1. MgBiSbF12 (space group P1, No. 1), +3% (001) biaxial strain: rVV10 lowest optical phonon at the zone centre (negative if imaginary) 66.44 cm⁻¹
2. Ca2Zr3O8 (space group C2/m, No. 12): SevenNet-l3i5 (machine-learned potential) lowest optical phonon at the zone centre (negative if imaginary) 99.48 cm⁻¹